First-principles data

* CaSrZr₂O₆ (No. 65): SCAN (remark: doubtful: it includes the strain energy of another functional's geometry) total energy with respect to the Amm2 structure -44.37 meV atom⁻¹